YFe2B2 (I4/mmm) was studied in PBEsol, where its net moment per formula unit equals 1.20 μB.
ZrI2Br (Cmcm) was studied in r²SCAN+rVV10, where its total magnetization equals 0.00 μB per formula unit.
CoAsP (P21/c) was studied in r2SCAN, where its total magnetic moment equals 0.00 μB per formula unit.
AgCr4NiSe8 (F-43m) was studied in PBEsol (remark: doubtful; another spin order may be lower), where its magnetic moment per formula unit equals 9.47 μB.